| Crystal | Space group | Functional | Result |
|---|---|---|---|
| BaNiO3 | Pnma | DFT (r2SCAN) | cell volume V (20 atoms) 265.0 Å³ |
| Ag1 As2 Cu1 S2 | Pmn2_1, #31 | DFT-PBE | conventional cell volume 262.8 Å³; number of atoms in the cell 12; volume per atom 21.90 Å³ |
| YAl3S6 | Pbca | r²SCAN+rVV10 | unit-cell volume 1613 Å³; number of atoms in the cell 80; volume per atom 20.16 Å³ |
| Os3 Si1 | Fm-3m, #225 | MS2 | unit-cell volume 218.0 Å³; number of atoms in the cell 16 |
| La3Tl2Ga | P-3m1 | DFT (r2SCAN) | cell volume V (6 atoms) 179.9 Å³; volume per atom 29.99 Å³ |
| Sr2As | Pnnm | r²SCAN+rVV10 | volume of the unit cell 244.5 Å³; number of formula units Z 2 |
| In5 Te1 | Cm, #8 | r²SCAN+rVV10 | conventional cell volume 340.1 Å³; number of formula units Z 2; volume per atom 28.34 Å³ |
| S1 Sb1 Te3 Y4 | Cm, #8 | DFT-PBEsol | cell volume 523.1 Å³; number of formula units Z 2; volume per atom 29.06 Å³ |
| Cu3 Rb1 S2 | C2/m, #12 | r²SCAN+rVV10 | cell volume 436.5 Å³; number of atoms in the cell 24 |
| Al1 Ta1 | P4/mmm, #123 | DFT-PBEsol | cell volume (2 atoms) 32.68 Å³ |
| F4 La3 Nd1 S4 | I4mm, #107 | SevenNet-0 (machine-learned potential) | volume of the conventional unit cell (24 atoms) 455.3 Å³ |
| Ca1 Pd1 Si1 | P2_1/c, #14 | MACE-MPA-0 (machine-learned potential) | unit-cell volume 238.3 Å³; number of atoms in the cell 12; volume per atom 19.86 Å³ |
| As1 Ga4 N3 | P-43m, #215 | GFN1-xTB (tight binding) | volume of the unit cell (8 atoms) 121.6 Å³ |
| rocksalt BaSe | - | GAM | unit cell volume 308.7 Å³; number of formula units Z 4 |
| In1 Ru1 Sn1 | P4/mbm, #127 | MACE-MPA-0 (machine-learned potential) | unit cell volume (12 atoms) 245.2 Å³ |
| B3 C1 V6 | Amm2, #38 | HSE12 | cell volume V (Z = 2) 186.8 Å³; volume per atom 9.338 Å³ |
| Ca1 Ga4 La1 | F-43m, #216 | DFT-PBEsol | volume of the conventional unit cell (24 atoms) 491.1 Å³ |
| wurtzite AlP | P63mc | PET-MAD-S 1.6 (machine-learned potential) | unit cell volume 82.38 Å³; number of formula units Z 2 |
| Be1 Cu1 | Pm-3m, #221 | DFT (r2SCAN) | conventional cell volume 19.06 Å³; number of atoms in the cell 2 |
| Cr1 Si6 Ta2 | C222, #21 | PET-OMat-S (machine-learned potential) | volume of the unit cell 249.3 Å³; number of atoms in the cell 18; volume per atom 13.85 Å³ |
| MgRh2Ge | Fm-3m | DFT-PBEsol | cell volume V (Z = 4) 219.7 Å³ |
| B1 Na1 Pt3 | P6/mmm, #191 | DFT (r2SCAN) | volume of the unit cell 147.8 Å³; number of formula units Z 2 |
| Ca2 La1 | Cm, #8 | DFT (r2SCAN) | cell volume V 498.0 Å³; number of atoms in the cell 12 |
| TlTeI3 | P1 | DFT (r2SCAN) | volume of the unit cell 440.1 Å³; number of atoms in the cell 10 |